Calculated properties

Compound  Symmetry  Theory  Bulk modulus divided by modulus of rigidity  P-wave velocity V_P [km s⁻¹]  Transverse elastic wave velocity v_t [km s⁻¹]  Average acoustic velocity [km s⁻¹]  Debye temperature θ_D [K]  Minimum phonon thermal conductivity [W/(m·K)]
Pd₂In₂O₇  Fd3̄m  DFT-r2SCAN  2.03  6.87  3.75  4.18  556  1.6